## Ba4 Cu3 O6 Se1 [Im-3m]
DFT-r2SCAN results
plasma frequency ω_p: 2.29 eV
v_F,rms: 4.77 ×10⁵ m/s
product of resistivity and mean free path: 45.5 ×10⁻¹⁶ Ω m²